{"compound": "NbMn2Al5", "space_group": "I4/mmm, #139", "method": "r²SCAN", "absorption of a small sphere in water (400 to 700 nm) [μm²/μm³]": 13, "absorption of a small sphere in water (700 to 1350 nm) [μm²/μm³]": 4.3}